According to HSE06+D3, monoclinic C12H14N4O2 [P2_1/c, #14] (at 3 gigapascals) has a computed E_gap of 4.10 eV.
According to r2SCAN meta-GGA, monoclinic Au3 Ba1 Ga1 S4 [P2_1/c, #14] has a computed E_gap of 2.42 eV.
According to HSE06 hybrid DFT, MgZnMnSiO6 [Cmce] has a computed E_gap of 3.13 eV.
According to r2SCAN meta-GGA, C14 NbCo2 [P63/mmc] has a computed E_gap of 0.00 eV. In the lab, NbCo2 (MgCu2 type, Fd-3m) shows a band gap of 0 eV (a metal, no gap).
According to r2SCAN meta-GGA, Rb2TeO3 [C2/m] has a computed E_gap of 3.96 eV.
At the DFT (PBEsol) level, rhombohedral C1 Sc5 [R-3m, #166] (applied [11-20]–[1-100] shear of +1.5%) shows a computed E_gap of 0.00 eV.
At the PBE+D3 level, Na6Si3OS8 [P21/c] shows a computed E_gap of 3.59 eV. Measurements on Na6Si3OS8 (monoclinic) find a band gap of 3.57 eV.
At the HSE06 hybrid DFT level, GaNbO4 [C2/m] shows a computed E_gap of 5.12 eV.